Q: What does DFT-PBEsol give for CoRuMoNb in F-43m ([111] axis strained uniaxially by +2.4%)?
A: The electronic density of states near the Fermi level (within about 0.2 eV) is 1.425 states/eV per atom, the average Fermi velocity is 1.718 10⁵ m/s, the near-EF spin polarization is -11.66 %, the maximum local spin moment is 0.134 μB, the strain energy is 0.595 meV atom⁻¹ and the uniaxial normal stress (compression negative) is 1.086 GPa.